Computed values

| formula | space group | method | remark | result |
|---|---|---|---|---|
| As2FeAlO6 | C2/m, #12 | PBEsol | - | volume of the conventional unit cell (20 atoms) 214.3 Å³; volume per atom 10.71 Å³ |
| Ti3Mo intermetallic | Immm, #71 | AM05 | - | unit cell volume 128.2 Å³; number of atoms in the cell 8 |
| Sn4As3 (tin arsenide) | R-3m, #166 | PBEsol | - | cell volume V (hexagonal axes, 21 atoms) 517.9 Å³; volume per atom 24.66 Å³ |
| calcium chloride | P4_2/mnm, #136 | PBE | - | volume of the conventional unit cell (6 atoms) 174.9 Å³ |
| CaY3 intermetallic | P6_3/mmc, #194 | r²SCAN | - | cell volume V (Z = 2) 280.0 Å³; volume per atom 35.00 Å³ |
| TaTiW2 intermetallic | Pmmm, #47 | r²SCAN | - | cell volume 65.81 Å³; number of formula units Z 1 |
| KZrO3 (potassium zirconium oxide) | C2/m, #12 | r²SCAN | - | unit-cell volume (Z = 4) 289.8 Å³ |
| rock-salt vanadium monoxide | - | PBE | - | conventional cell volume (8 atoms) 74.08 Å³ |
| IrNi5Cu2Al8 intermetallic | Cmmm, #65 | PET-OMat-S (machine-learned potential) | - | unit cell volume 401.9 Å³; number of atoms in the cell 32; volume per atom 12.56 Å³ |
| VCuSi2 (vanadium copper silicide) | P6_3/mmc, #194 | r²SCAN | - | unit-cell volume (Z = 2) 101.8 Å³; volume per atom 12.72 Å³ |
| L10 PdFe | - | CHGNet 0.3.0 (machine-learned potential) | doubtful: it relaxed to a cell whose proportions differ from the given one's by over 8% | unit-cell volume 27.72 Å³; number of formula units Z 1 |
| RbKLiP | P21/m | SevenNet-l3i5 (machine-learned potential) | - | conventional cell volume 249.6 Å³; number of formula units Z 2; volume per atom 31.20 Å³ |
| silver pyrovanadate | P-3m1, #164 | PBE | - | volume of the conventional unit cell (13 atoms) 224.9 Å³ |
| rock-salt potassium chloride | Fm-3m, #225 | r²SCAN+rVV10 | - | unit-cell volume 242.4 Å³; number of atoms in the cell 8 |
| La3Zn2Sn2 intermetallic | Immm, #71 | PBEsol | - | unit cell volume (Z = 2) 383.7 Å³ |
| LiSbS2 | R-3m, #166 | PET-OMAD-S (machine-learned potential) | - | cell volume (hexagonal axes, 12 atoms) 237.6 Å³ |
| Au4Cu3Zn intermetallic | I4/mmm, #139 | PBEsol | - | volume of the conventional unit cell (16 atoms) 231.5 Å³; volume per atom 14.47 Å³ |
| BeZnTe2 (beryllium zinc telluride) | R3m, #160 | r²SCAN | - | conventional cell volume (hexagonal axes, Z = 3) 307.1 Å³; volume per atom 25.60 Å³ |
| cadmium selenide | P-6m2, #187 | r²SCAN+D3(BJ) | - | volume of the conventional unit cell 46.39 Å³; number of formula units Z 1; volume per atom 23.19 Å³ |
| Ta3Mo8 intermetallic | C2/m, #12 | r²SCAN | - | unit cell volume (Z = 2) 356.1 Å³ |
| La4Co3O10 (lanthanum cobalt oxide) | I4/mmm, #139 | r²SCAN | - | unit cell volume 411.1 Å³; number of formula units Z 2; volume per atom 12.09 Å³ |
| CsTbCdTe3 (cesium terbium cadmium telluride) | Cmcm, #63 | r²SCAN+rVV10 | - | unit cell volume (24 atoms) 887.3 Å³ |
| ScAuGe | P-6m2 | r²SCAN | - | volume of the conventional unit cell 111.7 Å³; number of atoms in the cell 6; volume per atom 18.61 Å³ |
| Hf3TiO8 (hafnium titanium oxide) | Immm, #71 | MACE-MPA-0 (machine-learned potential) | - | unit cell volume 293.1 Å³; number of formula units Z 2; volume per atom 12.21 Å³ |
| ReBC | P6_3mc, #186 | PBE | - | conventional cell volume (6 atoms) 52.33 Å³ |
| CuPdSn intermetallic | I4/mmm, #139 | PBEsol | - | volume of the unit cell 196.1 Å³; number of atoms in the cell 12 |
| Sr2CrO2Cl2 | I4/mmm, #139 | SevenNet-l3i5 (machine-learned potential) | not the ground state | cell volume V 266.5 Å³; number of formula units Z 2 |
| famatinite Cu3SbS4 | - | LDA | - | volume of the conventional unit cell 297.8 Å³; number of atoms in the cell 16 |
| tetragonal CsPb2Br5 | - | B3LYP | - | unit cell volume 1279 Å³; number of atoms in the cell 32 |
| rock-salt germanium monotelluride | - | PBEsol | - | unit cell volume 204.6 Å³; number of atoms in the cell 8 |
| SrAgLiSi2 (strontium silver lithium silicide) | I-4m2, #119 | PBEsol | - | conventional cell volume 193.8 Å³; number of atoms in the cell 10 |
| La6AlAs (lanthanum aluminum arsenide) | P4/mmm, #123 | PBE | - | volume of the unit cell 238.9 Å³; number of atoms in the cell 8; volume per atom 29.86 Å³ |